According to HSE06+D3(BJ), 1T-TaS2 (space group No. 164) has an average DOS within approximately ±0.2 eV of the Fermi level of 0.380 states/eV per atom and an average vF of 6.772 10⁵ m/s. According to DFT-PBEsol, a (001)-oriented surface of Hf2CrN3 (space group No. 139) (film thickness 19.7 Å) has an average DOS within approximately ±0.2 eV of the Fermi level of 0.358 states/eV per atom, a spin polarization around the Fermi energy of 6.38 % and a maximum local spin moment of 2.335 Bohr magnetons. According to r2SCAN+D3(BJ), AgAl4 (space group No. 166) has an average DOS within approximately ±0.2 eV of the Fermi level of 0.292 states/eV per atom. According to DFT (r2SCAN), ScCr4C4 (space group No. 87) (uniaxial strain ∥ [110]: -0.5%) has an average DOS within approximately ±0.2 eV of the Fermi level of 0.749 states/eV per atom, an E_strain of 0.148 meV atom⁻¹ and an axial stress under uniaxial loading (tensile positive) of -0.851 GPa. According to DFT (r2SCAN), YScAu2Ga2 (space group No. 164) (using the YScCu2Ga2 cell parameters) has an average DOS within approximately ±0.2 eV of the Fermi level of 0.315 states/eV per atom, a directionally averaged bare plasma frequency of 4.583 eV, an ab-plane unscreened plasma frequency of 4.731 eV, a Drude ħω_p (c-axis component) of 4.273 eV, a directionally averaged resistivity–mean free path product of 17.34 10⁻¹⁶ Ω m² and a product of resistivity and electron mean free path in the ab plane of 17.44 10⁻¹⁶ Ω m². At the DFT (LDA) level, LaMnAl6 (space group No. 123) (using the SrMnAl6 cell parameters) shows an average DOS within approximately ±0.2 eV of the Fermi level of 0.621 states/eV per atom, a spin polarization around the Fermi energy of -35.42 %, a maximum local spin moment of 2.050 Bohr magnetons, a MAE per atom (> 0 for easy axis) of -0.010 meV atom⁻¹, a uniaxial magnetocrystalline anisotropy constant Ku (positive for easy axis) of -0.088 MJ/m³ and a local orbital moment on the most magnetic species of 0.049 Bohr magnetons. According to DFT (r2SCAN), Co3Ni4Pt (space group No. 10) has an average DOS within approximately ±0.2 eV of the Fermi level of 0.860 states/eV per atom, a spin polarization around the Fermi energy of -67.91 % and a maximum local spin moment of 2.026 Bohr magnetons. According to DFT-PBEsol, zincblende CuO (+2.4% axial strain along [110] at fixed cross-section) has an average DOS within approximately ±0.2 eV of the Fermi level of 1.194 states/eV per atom, an average vF of 2.756 10⁵ m/s, an E_strain of 3.925 meV atom⁻¹ and an axial stress under uniaxial loading (tensile positive) of 4.689 GPa.